Computed values

Compound & Space group & Functional & Calculated optical absorption onset relative to E_g [eV] & Direct-transition absorption onset at α = 10 × 10⁴ cm⁻¹ [eV] & Ideal solar conversion efficiency of a 0.5 micron thick PV cell without phonon-assisted absorption [%] \\
\hline
C16H16O2 & P2_1/c, no. 14 & r2SCAN+rVV10 shifted to the HSE06 gap & 0.16 & 1.72 & 24.9 \\